* Zn2Rh3V in P4/mmm, No. 123: r2SCAN meta-GGA slope of ln(magnetic moment) vs. ln(volume) 2.28, bulk modulus (K) 208 GPa
* α-ZnP2O6: r2SCAN, from the elastic constants vL (polycrystal) 6.37 km s⁻¹, polycrystalline transverse sound velocity 3.54 km s⁻¹, ΘD (elastic) 512 K
* In2AgBa in Cmcm, No. 63: r2SCAN meta-GGA number of 5p electrons per barium atom in filled states 6.0, band center ε_5p − EF of occupied Ba states -14.15 eV, number of 4d electrons per silver atom in filled states 9.8, band center ε_4d − EF of occupied Ag states -5.20 eV, number of 5s electrons per indium atom in filled states 1.4, band center ε_5s − EF of occupied In states -5.21 eV
* ordered Hf0.5Zr0.5O2 in P21, No. 4: r2SCAN+rVV10 magnetic moment 0.00 μB per atom
* TaIrPtNi in Pmmm: DFT (PBEsol) V/N 14.1 Å3/atom
* Ga3Pd5La2 in Ibam, No. 72: r2SCAN meta-GGA E_form -0.85 eV/atom
* titanium monoboride (101)/magnesium silicide (111) interface: r2SCAN+rVV10 shortest nearest-neighbour distance across the interface 2.12 angstrom, dipole potential step across the interface 1.09 eV
* HfTaGe in I4/mmm: r2SCAN meta-GGA (remark: metallic, and in good metals electrons carry most of the heat) ratio of bulk modulus to shear modulus 2.22, longitudinal wave speed cL 4.52 km s⁻¹, shear-wave speed cs 2.39 km s⁻¹, average sound velocity 2.68 km s⁻¹, characteristic Debye temperature Θ 303 K, minimum lattice thermal conductivity κ_min 0.75 W m-1 K-1